Calculated properties

r²SCAN+U gives MnNb₃O₆ (space group C2/m, monoclinic) an electron effective mass of 2.40 m_e.
r²SCAN gives Rb₂Bi₂(SeO₃)₃F₂ (space group Cm, monoclinic) an electron effective mass of 0.60 m_e.
MS-PBEl gives CsMgSbBr₆ (space group P312, trigonal) (remark: doubtful) an electron effective mass of 1.51 m_e.
r²SCAN+U+rVV10 gives TlCuVCl5 (space group C2/c) an electron effective mass of 3.50 m_e.